DFT results

Au4InGa3O8 in P63/mmc by DFT-r2SCAN => incompressibility 166 GPa
Ti2NbIn2 in C2/m by DFT-r2SCAN => number of electrons in occupied 3d states per Ti atom 2.8, centroid of the occupied Ti 3d PDOS (EF = 0) -1.16 eV, number of electrons in occupied 4d states per Nb atom 4.5, centroid of the occupied Nb 4d PDOS (EF = 0) -1.47 eV, number of electrons in occupied 5s states per In atom 1.1, centroid of the occupied In 5s PDOS (EF = 0) -5.92 eV
CaYRh2 in P4/mmm by DFT-r2SCAN => elastic tensor component C11 147 GPa, elastic tensor component C12 67.0 GPa, elastic tensor component C13 61.0 GPa, elastic tensor component C33 134 GPa, elastic tensor component C44 34.4 GPa, elastic tensor component C66 35.4 GPa
Mg2Ti3VS8 in Cm by DFT-r2SCAN => number of electrons in occupied 3d states per Ti atom 2.6, centroid of the occupied Ti 3d PDOS (EF = 0) -3.08 eV, number of electrons in occupied 3d states per V atom 3.7, centroid of the occupied V 3d PDOS (EF = 0) -1.63 eV, number of electrons in occupied 3p states per S atom 4.9, centroid of the occupied S 3p PDOS (EF = 0) -3.79 eV
Sb2Te3 in C2/m by r2SCAN+rVV10 => electron effective mass along a direction 2° from [100] 0.11 m0, electron effective mass along the b axis 0.17 m0, electron effective mass at 2° from the normal to the ab plane 0.38 m0
C5H8O3 in C2/c by DFT-HSE06 => theoretical bandgap energy 7.98 eV
CaNiSi2O6 in C2/c by r2SCAN+U => magnetic moment per atom 0.00 μB/atom
3C-SiC in F-43m, Cl on C's site by DD-RSH-CAM (remark: further charges may be stable) => zero-phonon line energy E_ZPL for capture of a hole by the defect with charge +2 1.52 eV, E_rel (h⁺ capture at q = +2) 0.12 eV, photoluminescence peak energy for radiative recombination of a valence-band hole with the defect in charge state +2 1.40 eV, emission FWHM at room temperature for hole capture in charge state +2 0.19 eV
ordered Ba0.5Sr0.5Te in P4/mmm by AFQMC => energy of cohesion 4.108 eV per atom
NpSeBr9 in P21/m by r2SCAN+rVV10 => average QTAIM charge of Np 2.13 e, average QTAIM charge of Se 0.81 e, average QTAIM charge of Br -0.33 e
CuAlSSe in I212121 by GLLB-SC => theoretical bandgap energy 3.10 eV
MgZr2In in I4/mmm by DFT-r2SCAN => interband imaginary permittivity ε″ at 3 eV 16, interband imaginary permittivity ε″ at 5 eV 8.5
Ta8Hg in I4/mmm by DFT-PBEsol => lowest zone-centre optic mode frequency (negative when imaginary) 74.62 1/cm
amorphous Sb16As14Se70 by r2SCAN+rVV10 (remark: a learned potential made the glass; its conductivities tend to be high) => κ_min (Cahill-Pohl, 300 K) 0.26 W/(m K), Cahill–Pohl κ_min(T → ∞) 0.26 W/(m K), vL 2.19 km s⁻¹, shear-wave velocity VS 1.19 km s⁻¹
BiAs2Te3 in P-3m1, +2.4% shear strain between [1-100] and [0001] by PBEsol+D3(BJ) => strain energy 3.200 meV atom⁻¹, tangential stress 1.576 GPa
Ra2In2O5 in Ima2, N replacing O, Wyckoff site 4b, x = 0.25, y = 0.65, z = 0.34, growth conditions minimizing the defect formation energy by r2SCAN with HSE06 band edges => defect formation energy ΔHD,q (q = 0, EF = EV) 2.63 eV, defect formation energy ΔHD,q (q = -1, EF = EV) 4.30 eV
ZnIn4P4S in R3m, absolute temperature 300 K by r2SCAN+rVV10 => κ_lat (a axis) 12 W/(m K), lattice contribution to the b-axis thermal conductivity 12 W/(m K), lattice thermal conductivity along the c axis 13 W/(m K)
BaZnGa in C2/m by DFT-r2SCAN => average atomic basin volume of barium from Bader analysis 30.1 Å³, average atomic basin volume of zinc from Bader analysis 25.4 Å³, average atomic basin volume of gallium from Bader analysis 26.1 Å³
Ag4Au5 in I4/mmm by DFT-r2SCAN => incompressibility 131 GPa
Nb5CoRu5Pt in Imm2 by DFT-r2SCAN => E_f -0.27 eV per atom
YbPt3(1 1 1) in Pm-3m, t_film = 9.3 Å by SOGGA => DOS near EF (about ±0.2 eV) 1.026 states/eV per atom
Ta4Nb2Mn7 in R-3m by DFT-r2SCAN => incompressibility 133 GPa
calcium indate in Fd-3m by SevenNet-0 (machine-learned potential) => isotropic shear modulus μ (Hill approximation) 37.59 GPa, aggregate Young's modulus Y (VRH) 102.1 GPa, C11 148.8 GPa, C12 105.5 GPa, C44 54.36 GPa, νH 0.358
Cu2GaBSe4 in I-4 by DFT-r2SCAN => CBM effective mass 0.15 m0
Zn4PS2Br(1 0 1) in I-42m by DFT-r2SCAN (remark: may be polar) => surface energy per unit area 0.62 J/m2
TiAuGa in F-43m by DFT-HSE06 => theoretical bandgap energy 0.98 eV
cubic rhenium trioxide by DFT (LDA) => lowest zone-centre optic mode frequency (negative when imaginary) 367.3 1/cm
Ca3Al3Sn2TaO14 in P321 by DFT-PBEsol => CBM effective mass 0.48 m0
La2CuAu3 in Fmmm by DFT-r2SCAN => average atomic basin volume of lanthanum from Bader analysis 21.9 Å³, average atomic basin volume of copper from Bader analysis 17.6 Å³, average atomic basin volume of gold from Bader analysis 26.5 Å³
calcium acid pyrophosphate in C2/c by DFT-r2SCAN => constant-volume specific heat capacity at 298 K 0.781 kJ/(kg K)
TiSn in P63/mmc by MS2 => DOS near EF (about ±0.2 eV) 0.527 states/eV per atom, average vF 3.261 10⁵ m/s
Ca2Ag2Si in C2/c by DFT-r2SCAN => volume 22.4 Å3/atom